Within HISS, ordered Hf₁.₅Zr₀.₅Rh (space group P4mm) is found to have a unit-cell volume (6 atoms) of 112.5 Å³.
Within r²SCAN, Y₂SbSe (space group R3̄m) is found to have a cell volume V (hexagonal axes, Z = 3) of 322.6 Å³.
ZnHg₄S₄Se (space group R3m) was studied in r²SCAN, where its unit cell volume (hexagonal axes) equals 763.1 Å³ and its number of formula units Z equals 3.
Within r²SCAN, barium magnesium orthosilicate (BaMgSiO₄) (space group P2₁3) is found to have a unit-cell volume (Z = 4) of 447.2 Å³ and a volume per atom of 15.97 Å³.
Ni₇Fe₂Mn₅ (space group P4/mmm) was studied in r²SCAN, where its volume of the unit cell equals 170.7 Å³ and its number of formula units Z equals 1.
Within r2SCAN+D3(BJ)-ATM, Ga₆Se₅S (space group P3m1) is found to have a cell volume of 290.5 Å³ and a number of atoms in the cell of 12.
Within r²SCAN, NbTaLu₂O₈ (space group P2) is found to have a cell volume V of 141.8 Å³ and a number of atoms in the cell of 12.
Within PBE+U, TaNiLiO₄ (space group C2) is found to have a volume of the conventional unit cell (Z = 8) of 636.7 Å³.
Within MACE-MPA-0 (machine-learned potential), MoZr₃C₄ (space group C2/m) is found to have a cell volume V (16 atoms) of 197.1 Å³.
Within PBEsol, Ni3Sn-type AlLa₃ (space group P6₃/mmc) is found to have a unit cell volume of 233.1 Å³ and a number of formula units Z of 2.
RuTiBa₂O₆ (space group I4/mmm) was studied in PBEsol, where its unit cell volume (Z = 2) equals 250.0 Å³.
Within r²SCAN, Ba₃Li₂NaH₉ (space group P3̄m1) is found to have a cell volume V (Z = 1) of 202.8 Å³ and a volume per atom of 13.52 Å³.
Within PBE, manganese gallium nitride (Mn₃GaN) (space group Pm3̄m) is found to have a unit cell volume of 53.82 Å³, a number of formula units Z of 1 and a volume per atom of 10.76 Å³.
CuPtZr₄ (space group P4/mmm) was studied in MACE-MPA-0 (machine-learned potential), where its cell volume (Z = 1) equals 118.7 Å³.
Within optB88-vdW, cubic perovskite strontium hafnate is found to have a unit-cell volume (Z = 1) of 70.60 Å³.
SnMgK₂Te₄ (space group I4̄2m) was studied in SevenNet-l3i5 (machine-learned potential), where its unit cell volume equals 569.0 Å³ and its number of atoms in the cell equals 16.
Within r²SCAN, Ni₂Nb₇Sc (space group P4/mmm) is found to have a unit-cell volume (10 atoms) of 168.4 Å³.
HgCuAgI₄ (space group P222) was studied in MACE-MPA-0 (machine-learned potential), where its volume of the conventional unit cell (Z = 1) equals 265.7 Å³.
Bi₄Sr₉Ba₃I₆Br₆ (space group C2) was studied in HSE06, where its unit cell volume equals 2458 Å³, its number of formula units Z equals 2 and its volume per atom equals 43.89 Å³.
Within PBE, VBi₂PO₈ (space group I4̄) is found to have a unit cell volume (24 atoms) of 303.2 Å³.
In3GaSbPAs2 (space group Cm) was studied in SCAN+rVV10, where its unit cell volume equals 438.4 Å³ and its number of atoms in the cell equals 16.
Within PBE, Mn6AlGaC2 (space group Fm-3m) is found to have a cell volume of 443.0 Å³ and a number of formula units Z of 4.
Within HSE06, Mg₃Sr₂BaO₆ (space group C2) is found to have a volume of the conventional unit cell (Z = 2) of 379.2 Å³ and a volume per atom of 15.80 Å³.
Within PBEsol, ScPt2Ag (space group P4/mmm) is found to have a unit cell volume of 65.58 Å³ and a number of formula units Z of 1.
Sr2YCu2O6 (space group I4/mmm) was studied in r²SCAN, where its volume of the unit cell equals 281.4 Å³, its number of formula units Z equals 2 and its volume per atom equals 12.79 Å³.
ordered Sc₂Te₀.₇₅S₀.₂₅ (space group I4mm) was studied in r²SCAN, where its cell volume V equals 600.5 Å³, its number of atoms in the cell equals 24 and its volume per atom equals 25.02 Å³.
Within r²SCAN, NaPt3O4 (space group Pm-3n) is found to have a volume of the unit cell (Z = 2) of 185.3 Å³.
Within PET-OMat-S (machine-learned potential), Ni₅Fe (space group P4/mmm) is found to have a cell volume of 65.40 Å³ and a number of atoms in the cell of 6.
C₁₂H₁₃NO₃ (space group P2₁) was studied in r2SCAN+rVV10, where its unit-cell volume equals 513.3 Å³ and its number of atoms in the cell equals 58.
Within r²SCAN, HgAuOs₂Hf₃ (space group Cmmm) is found to have a conventional cell volume (28 atoms) of 513.0 Å³.
Cd₃Te₂Cl₂ (space group I2₁3) was studied in PBEsol (remark: doubtful: two programs disagree under PBEsol), where its unit cell volume equals 802.9 Å³ and its number of formula units Z equals 4.
Sn₅Al₃Ir₅Os₃Ta₈Mg₃ (space group R3m) was studied in r²SCAN, where its unit cell volume (hexagonal axes, 81 atoms) equals 1453 Å³.